Within r2SCAN+rVV10, Cs2CeSnS4 [P2/m] is found to have a closest Ce–S contact distance of 2.71 angstrom, a closest Sn–S contact distance of 2.88 angstrom and a closest Cs–S contact distance of 3.43 angstrom.
Within r²SCAN, NaV<sub>2</sub>AsO<sub>8</sub> [#12] is found to have an effective hole mass parallel to b of 1.4 m_e, a hole effective mass m<sub>h</sub>* at 20° to the [101] axis of 1.7 m_e and a hole effective mass m<sub>h</sub>* at 8° to the [10−1] axis of 33 m_e.